We ran r2SCAN+rVV10 on perovskite BaZrS3 (Pnma) and found that its cell volume V (20 atoms) is 497.2 Å³ and its volume per atom is 24.86 Å³. When cubic TiHfMgSrO$_{6}$ (F-43m, cubic) is calculated with r²SCAN, the cell volume V (40 atoms) is 499.5 Å³. We ran r²SCAN on monoclinic Ba$_{6}$SrO$_{12}$ (Cm, monoclinic) and found that its cell volume V (Z = 2) is 656.6 Å³. We ran r2SCAN+rVV10 on tetragonal ReNb$_{8}$ (I4/mmm, tetragonal) and found that its cell volume V is 313.5 Å³ and its number of formula units Z is 2. We ran r2SCAN+SOC on orthorhombic PdLa$_{3}$ (Pnma, orthorhombic) and found that its cell volume V (16 atoms) is 516.4 Å³ and its volume per atom is 32.27 Å³. We ran GGA-PBEsol on Ga4N2PAs (P3m1) and found that its cell volume V (Z = 1) is 128.0 Å³. We ran GGA-PBEsol on Y3V2N6 (I4/mmm) and found that its cell volume V is 262.9 Å³ and its number of atoms in the cell is 22. When trigonal Al$_{2}$Ni$_{3}$Si (P-3m1, trigonal) is calculated with r²SCAN, the cell volume V is 68.10 Å³ and the number of atoms in the cell is 6. We ran r²SCAN on Au2In2SnSb (P-4m2) and found that its cell volume V (6 atoms) is 149.3 Å³ and its volume per atom is 24.89 Å³. We ran r²SCAN on orthorhombic Be$_{2}$OF$_{2}$ (Cmc2$_{1}$, orthorhombic) and found that its cell volume V is 175.6 Å³ and its number of formula units Z is 4. When triclinic Ta$_{16}$Ni$_{7}$CuO$_{48}$ (P-1, triclinic) is calculated with HSE, the cell volume V is 815.0 Å³, the number of formula units Z is 1 and the volume per atom is 11.32 Å³. When orthorhombic AsI$_{3}$ (arsenous iodide) (P2$_{1}$2$_{1}$2$_{1}$, orthorhombic) is calculated with r2SCAN+D4, the cell volume V is 657.9 Å³ and the number of atoms in the cell is 16. When orthorhombic SrB$_{4}$O$_{7}$ (strontium tetraborate) (Pmn2$_{1}$, orthorhombic) is calculated with HSE, the cell volume V is 200.9 Å³ and the number of atoms in the cell is 24. We ran GGA-PBE on tetragonal NbHfC$_{2}$ (P4/mmm, tetragonal) and found that its cell volume V (Z = 1) is 47.72 Å³. When tetragonal AlIn$_{2}$ (I4/mmm, tetragonal) is calculated with PET-OMat-S (machine-learned potential), the cell volume V is 145.1 Å³ and the number of atoms in the cell is 6. We ran r²SCAN on tetragonal Ni$_{3}$Co$_{2}$ (I4/mmm, tetragonal) and found that its cell volume V (Z = 2) is 106.5 Å³ and its volume per atom is 10.65 Å³. When rhombohedral TlMg$_{4}$Sb (R-3m, rhombohedral) is calculated with GGA-PBEsol, the cell volume V (hexagonal axes) is 464.3 Å³, the number of atoms in the cell is 18 and the volume per atom is 25.79 Å³. When orthorhombic Ni$_{5}$PdGeSi$_{5}$ (Pmm2, orthorhombic) is calculated with MACE-MPA-0 (machine-learned potential) (remark: doubtful), the cell volume V is 147.1 Å³ and the number of formula units Z is 1. When trigonal La$_{2}$NaSe$_{3}$ (P-3m1, trigonal) is calculated with BLYP, the cell volume V (6 atoms) is 183.6 Å³ and the volume per atom is 30.59 Å³. When tetragonal W$_{2}$Ta (I4/mmm, tetragonal) is calculated with PET-OMAD-S (machine-learned potential), the cell volume V (6 atoms) is 97.74 Å³ and the volume per atom is 16.29 Å³. We ran r²SCAN on orthorhombic KAsO$_{3}$ (potassium metaarsenate) (Pbcn, orthorhombic) and found that its cell volume V is 641.6 Å³ and its number of formula units Z is 8. We ran GGA-PBE on TiGeO4 (F-43m) and found that its cell volume V is 555.5 Å³ and its number of formula units Z is 4. We ran GGA-PBEsol on monoclinic NbTaO$_{5}$ (Cm, monoclinic) (remark: doubtful: it relaxed to a cell whose proportions differ from the given one's by over 8%) and found that its cell volume V (Z = 2) is 233.2 Å³. We ran HSE on monoclinic ZnPb$_{5}$Se$_{6}$ (C2/m, monoclinic) and found that its cell volume V (Z = 2) is 666.5 Å³. We ran GGA-PBEsol on trigonal MoRuCN (P3m1, trigonal) and found that its cell volume V is 78.71 Å³ and its number of atoms in the cell is 8. When tetragonal Mn$_{2}$CsF$_{6}$ (I-4m2, tetragonal) is calculated with r2SCAN+U, the cell volume V is 285.3 Å³ and the number of formula units Z is 2. We ran GFN1-xTB (tight binding) on rhombohedral Ti$_{3}$ZrS$_{8}$ (R-3m, rhombohedral) and found that its cell volume V (hexagonal axes) is 708.1 Å³ and its number of formula units Z is 3. We ran r2SCAN+rVV10 on Ti3Ru3AsP2 (Cm) and found that its cell volume V (Z = 4) is 499.0 Å³. When trigonal ThPbI$_{6}$ (P-31c, trigonal) is calculated with r2SCAN+rVV10, the cell volume V is 727.8 Å³ and the number of formula units Z is 2. When cubic Na$_{4}$I$_{3}$Br (Pm-3m, cubic) is calculated with GGA-PBEsol, the cell volume V is 251.1 Å³ and the number of formula units Z is 1. When tetragonal AgMgP (P4/nmm, tetragonal) is calculated with rMS-RPBEl, the cell volume V is 106.8 Å³ and the number of formula units Z is 2. When tetragonal BiCa$_{4}$Se$_{2}$I (I4/mmm, tetragonal) is calculated with GGA-PBEsol, the cell volume V (16 atoms) is 466.5 Å³.